First-principles data

crystal, space group, functional, result
NbWSeS3, Pm, r2SCAN+rVV10, DOS at EF with SOC 0.38 per eV per atom
CaSn2As2, R-3m, r2SCAN+rVV10, DOS at EF with SOC 0.06 per eV per atom
Tl₂PaZr₂Se₆, C2/m, r2SCAN+rVV10, DOS at EF with SOC 0.33 per eV per atom
Ca₂PdPt₄Si₃, P4̄m2, DFT-r2SCAN, DOS at EF with SOC 0.55 per eV per atom
TiTaFe₂, Fm3̄m, DFT-r2SCAN, DOS at EF with SOC 0.51 per eV per atom; cohesive energy including spin-orbit coupling 5.49 eV atom⁻¹
Mg₂Ag₇Sn₂Sb, Cmmm, DFT-r2SCAN, DOS at EF with SOC 0.32 per eV per atom
Ce₂TiReN₆, P2₁/c, DFT-r2SCAN, DOS at EF with SOC 0.38 per eV per atom
TlCeFeS₃, Cmcm, r2SCAN+rVV10, DOS at EF with SOC 0.20 per eV per atom
Ba₅BiAt₅, C2/m, r2SCAN+rVV10, DOS at EF with SOC 0.48 per eV per atom
La2ScSnC, P4/mmm, DFT-r2SCAN, DOS at EF with SOC 0.64 per eV per atom
VNi₆Pt₅, Immm, DFT-r2SCAN, DOS at EF with SOC 1.02 per eV per atom; cohesive energy including spin-orbit coupling 5.00 eV atom⁻¹
Mg8Au2Ga, Immm, DFT-r2SCAN, DOS at EF with SOC 0.28 per eV per atom
HfNbCu, P4/nmm, DFT-r2SCAN, DOS at EF with SOC 0.78 per eV per atom; cohesive energy including spin-orbit coupling 5.52 eV atom⁻¹
La2BiO5, P21/c, DFT-r2SCAN, DOS at EF with SOC 0.05 per eV per atom
Ba₂Pd₃PtSn₄, P4̄m2, DFT-r2SCAN, DOS at EF with SOC 0.53 per eV per atom
SrAu2, P6/mmm, DFT-r2SCAN, DOS at EF with SOC 0.30 per eV per atom
Au₄Zn₂Sn₃, C2/m, DFT-r2SCAN, DOS at EF with SOC 0.34 per eV per atom
ThPu₂Se₃, C2/m, r2SCAN+rVV10, DOS at EF with SOC 0.54 per eV per atom
HfZrMnCo, F4̄3m, DFT-r2SCAN, DOS at EF with SOC 0.39 per eV per atom; cohesive energy including spin-orbit coupling 5.01 eV atom⁻¹
Ce₅ThS₆, C2/m, DFT-r2SCAN, DOS at EF with SOC 0.82 per eV per atom
Na6PdAu2, R-3m, DFT-r2SCAN, DOS at EF with SOC 0.31 per eV per atom
CrTi3Te6, R-3, DFT-r2SCAN, DOS at EF with SOC 0.59 per eV per atom
Nb2Co3Ir, P63/mmc, DFT-r2SCAN, DOS at EF with SOC 1.20 per eV per atom; cohesive energy including spin-orbit coupling 5.71 eV atom⁻¹
RbAg₂ReBr₈, P1̄, r2SCAN+rVV10, DOS at EF with SOC 0.26 per eV per atom
Ca4Sb3, I-43d, r2SCAN+rVV10, DOS at EF with SOC 0.65 per eV per atom
Pd₁₂SiBi₃, P4/mmm, DFT-r2SCAN, DOS at EF with SOC 0.64 per eV per atom
K₂ScPaTe₄, P2/m, r2SCAN+rVV10, DOS at EF with SOC 0.39 per eV per atom
AgMgSn₂Se₄, P2/m, DFT-r2SCAN, DOS at EF with SOC 0.18 per eV per atom
BiMn₇O₁₂, Cm, DFT-r2SCAN, DOS at EF with SOC 0.16 per eV per atom
La₃Pt₂Sn₄, C2/m, DFT-r2SCAN, DOS at EF with SOC 0.58 per eV per atom
Ag₃Au₄Ge, I4/mmm, DFT-r2SCAN, DOS at EF with SOC 0.28 per eV per atom
MnRh₁₄Ir, P4/mmm, DFT-r2SCAN, DOS at EF with SOC 1.08 per eV per atom; cohesive energy including spin-orbit coupling 5.27 eV atom⁻¹